Simulation summary

Formula	Space group	System	Method	Remark	Result
In	I4/mmm, No. 139	uniaxially strained by +3% along [001], zero transverse strain	HSE12	-	density of states within about 0.2 eV of the Fermi level 0.363 states/eV per atom; mean Fermi velocity 18.35 10⁵ m/s
FeCa₂N₂	C2/m, No. 12	(20-1) facet, terminated by Ca over CaN₂	r²SCAN	-	surface energy 0.8 J/m²
Rb3CaNp2O9	P3m1	-	r2SCAN+U	-	energy of formation -2.7 eV per atom
Ta5Mo	C2/m	-	r²SCAN	-	interband ε2 (0.5 eV) 72; interband ε2 (0.75 eV) 44; interband ε2 (1 eV) 25; interband ε2 (1.25 eV) 14; interband ε2 (1.5 eV) 12; interband ε2 (2 eV) 14
NiSi₃P₄	I-42m, No. 121	hole-type charge carriers	r2SCAN + SOC	The undoped crystal's own electrons and holes change the coefficient by 10 μV/K or more up to 10¹⁹ per cm³ at 600 K and up to 10²⁰ at 900 K, and the second set's often at heavier doping and lower temperature too. Those values hang on the gap, and on giving electrons and holes the same relaxation time. r2SCAN usually makes a gap too narrow. HSE06 gives these bands a gap of 0.90 eV	highest power factor over relaxation time (300 K) 23 ×10¹⁰ W/(m K² s); highest power factor over relaxation time (600 K) 65 ×10¹⁰ W/(m K² s); highest power factor over relaxation time (900 K) 100 ×10¹⁰ W/(m K² s)
AgInTe₂(110) grown on HgCdTe₂(112) [zincblende (110)], lattice match 3	-	-	r2SCAN+rVV10 with HSE06 band edges	not checked against measurements	valence offset (film less substrate) 0.05 eV; conduction offset (film less substrate) 0.41 eV
Ir₃Ni	Pm-3m, No. 221	-	HSE12s	doubtful	volume 13 Å³ per atom
Ba₂P₂TeO₉	P-1, No. 2	electron transport	r2SCAN + SOC	-	Seebeck coefficient at 600 K (doping 1e+18 per cm³) -664 μV/K; Seebeck coefficient at 600 K (doping 1e+19 per cm³) -465 μV/K; Seebeck coefficient at 600 K (doping 1e+20 per cm³) -267 μV/K; Seebeck coefficient at 600 K (doping 1e+21 per cm³) -72 μV/K
Ni2ZrIn	Pmma	-	r²SCAN	-	field gradient Vzz (Zr) 4.09 ×10²¹ V/m²; field gradient's asymmetry (Zr) 0.30; quadrupole coupling size (Zr) 17.4 MHz; highest NQR line (Zr) 5.13 MHz; field gradient Vzz (In) 6.25 ×10²¹ V/m²; field gradient's asymmetry (In) 0.22
ordered Ga₀.₅Al₁.₅O₃	I4₁/amd, No. 141	-	HSE	-	energy of formation -2.8 eV per atom
Cs2PdCl2F4	I4/mmm	-	r²SCAN	-	nearest neighbours (Pd–F) 1.93 Å; nearest neighbours (Pd–Cl) 2.31 Å; nearest neighbours (Cs–F) 3.28 Å
MnPb₄S₅	I4, No. 79	-	r2SCAN+rVV10 shifted to the HSE06 gap	-	refractive index at long wavelengths 3.37; electronic permittivity 11.3; refractive index at 589 nm 4.18; birefringence at long wavelengths 0.010; birefringence at 589 nm 0.079; onset of direct absorption at 1 per μm 1.66 eV